Computed values

We ran DFT-r2SCAN on PbTi2O6 (C2/m) and found that its bulk modulus B_0 is 160 GPa.

When ZnPd6Ba2Ge (No. 12) is calculated with DFT-r2SCAN, the bulk modulus B_0 is 77 GPa.